Computed values

| Compound | Space group | Method | Result |
|---|---|---|---|
| Pt2CoFe3 | C2/m | DFT-r2SCAN | electronic density of states near the Fermi level (within about 0.2 eV) 0.759 states/eV per atom; spin polarisation near the Fermi level -71.41 %; polycrystalline shear modulus in the Voigt-Reuss-Hill approximation 58.26 GPa; Hill-averaged Young's modulus 159.3 GPa; largest local spin magnetic moment μ_spin 3.241 Bohr magnetons; isotropic Poisson ratio (VRH) 0.367 |
| V2MoFe | P4/mmm | DFT-r2SCAN | saturation magnetisation μ_0M_s 0.14 T; degree of spin polarisation at the Fermi energy 20 % |